Computed values

When MoBr$_{3}$ (molybdenum tribromide) [#193] is calculated with r2SCAN+U+rVV10, the volumetric mass density is 4.66 g/cm3 and the energy relative to competing phases is 31 meV/atom. As measured, MoBr3 (P63/mcm) has a density of 4.89 g/cm³ (hexagonal, 298 K).
We ran DFT (r2SCAN) on LiAuS [#70] and found that its pressure coefficient of the band gap dE_g/dP is -115 meV/GPa, its theoretical band gap volume deformation potential is 4.91 eV, its theoretical direct-gap volume deformation potential a$_{V}$ is 4.91 eV and its bulk modulus −V(∂P/∂V) is 42.9 GPa.
When ordered Mg$_{0.5}$Zn$_{0.5}$Al$_{2}$Se$_{4}$ [#160] is calculated with r2SCAN50, the theoretical band gap is 4.24 eV.
When amorphous Si49H35C16 at 2.023 g/cm³ is calculated with r2SCAN+rVV10 (remark: a learned potential made the glass), the Young's modulus (Y) is 73.706 GPa, the average coordination number Z is 3.953, the average bond distance is 2.212 Å, the formation energy relative to the pure elements is 0.131 eV/atom and the p is 2.337 GPa.
When NaSrCeF$_{6}$ [#143] is calculated with r2SCAN+U, the theoretical smallest direct band-gap energy E$_{g}$,dir is 2.05 eV.
We ran hybrid DFT (HSE06) on HfFeCo$_{2}$ [#166] and found that its theoretical band gap is 0.00 eV.
When Y2Zn3Ga4Al [P-4m2] is calculated with DFT (r2SCAN), the ΔH$_{f}$ is -0.49 eV/atom.
We ran DFT (r2SCAN) on CuCN2 [Cmcm] and found that its magnetic moment is 0.00 Bohr magnetons per atom.
We ran DFT (r2SCAN) on Ti$_{5}$Mo [#123] and found that its plasma frequency is 3.74 eV, its square root of the mean-square Fermi velocity is 2.44 ×10⁵ m/s, its figure of merit ρ$_{0λ}$ is 9.58 ×10⁻¹⁶ Ω m², its lowest plasma frequency ω$_{p}$ is 2.39 eV, its Drude plasma energy (maximum over directions) is 4.26 eV and its resistivity–mean free path product along the best axis is 7.39 ×10⁻¹⁶ Ω m².
We ran r2SCAN+rVV10 on C$_{18}$H$_{8}$B$_{2}$N$_{4}$O$_{4}$ [#2] and found that its elastic modulus c$_{44}$ is 9.3 GPa, its elastic modulus c$_{55}$ is 7.4 GPa, its elastic modulus c$_{66}$ is 7.4 GPa, its elastic modulus c$_{14}$ is -2.1 GPa, its elastic modulus c$_{15}$ is 6.3 GPa and its elastic modulus c$_{16}$ is 0.7 GPa.
When MnRu5Ga4 [P4/mmm] is calculated with MACE-MPA-0 (machine-learned potential) (remark: without LO-TO splitting), the top zone-centre optical mode is 248 cm^-1.
We ran EAM (force field) on Fe$_{5}$Pt$_{4}$Pd [#47] (P = 8 GPa) and found that its atomic volume is 12.4 Å3/atom.
We ran DFT (r2SCAN) on La$_{2}$MgPt$_{3}$Si$_{4}$ [#115] and found that its ΔH$_{f}$ is -1.07 eV/atom.
When Heusler Co$_{2}$MnGe(111) on cubic cesium hexachlorostannate (111) is calculated with r2SCAN+rVV10 with HSE06 band edges (remark: this method failed a lab check: a barrier's change between two metals on one substrate), the electron injection barrier is 0.03 eV and the hole injection barrier is 3.89 eV.
We ran optPBE-vdW on Cu$_{9}$GaAl$_{2}$ [#123] and found that its near-Fermi-level density of states (DOS, window half-width ≈ 0.4 eV) is 0.285 states/eV per atom.
We ran r2SCAN+rVV10 on Ba2CaPd4Bi3 [P-4m2] and found that its plasma frequency is 3.06 eV, its square root of the mean-square Fermi velocity is 4.36 ×10⁵ m/s, its figure of merit ρ$_{0λ}$ is 24.3 ×10⁻¹⁶ Ω m², its lowest plasma frequency ω$_{p}$ is 2.19 eV, its Drude plasma energy (maximum over directions) is 3.41 eV and its resistivity–mean free path product along the best axis is 19.1 ×10⁻¹⁶ Ω m².
We ran r2SCAN+rVV10 on KTl$_{2}$NpBr$_{8}$ [#12] and found that its atomic volume is 37.1 Å3/atom.
When a vacancy–Mn defect pair (VGa–MnGa) in GaN (gallium(III) nitride) is calculated with hybrid DFT (HSE06) (remark: shallow levels aren't counted), the maximum stable charge is 2 e and the min. stable charge state is -3 e.
When Tl3Mn2PaSe6 [C2/m] is calculated with r2SCAN+rVV10, the nearest-neighbour Mn–Se distance is 2.73 Å, the nearest-neighbour Pa–Se distance is 2.77 Å and the nearest-neighbour Tl–Se distance is 3.24 Å.
We ran r2SCAN+rVV10 on C12H28N6NiO6 [P-1] and found that its magnetic moment at the Ni site is 1.55 μB.
When a vacancy on the C sublattice (VC) in RuC$_{4}$O$_{4}$ (ruthenium tetracarbonyl) [#72] (Wyckoff 8j, x = 0.26, y = 0.94, z = 0) is calculated with hybrid DFT (HSE06), the E(0/−1) - E$_{VBM}$ is 1.31 eV, the E$_{CBM}$ - E(0/−1) is 1.80 eV, the E(−1/−2) - E$_{VBM}$ is 2.00 eV and the E$_{CBM}$ - E(−1/−2) is 1.11 eV.
When Mg$_{2}$VWO$_{6}$ [#14] is calculated with hybrid DFT (HSE06), the theoretical band gap is 1.23 eV.
We ran DFT (r2SCAN) on Cs$_{4}$NaAg$_{3}$F$_{12}$ [#139] and found that its maximum sphere-projected spin moment is 0.84 μB.
When C3F4 [Pbcn] is calculated with r2SCAN+rVV10, the number of electrons in occupied 2p states per C atom is 2.1, the mean energy of the filled carbon 2p states measured from the valence band edge is -4.47 eV, the number of electrons in occupied 2p states per F atom is 5.3 and the mean energy of the filled fluorine 2p states measured from the valence band edge is -5.07 eV.